Within DFT (r2SCAN), a (131) slab of HfPd<sub>5</sub> (Cmmm) (remark: on (131), O next to Hf, H to Hf and Pd) is found to have a barrier to splitting adsorbed H2O in r2SCAN of 0.29 eV and a transition-state energy for splitting H2O in r2SCAN of -0.706 eV.